Calculated properties

Q: What does r2SCAN meta-GGA give for WIr$_3$Si$_4$ (#8)?
A: The formation energy is -0.5 eV per atom.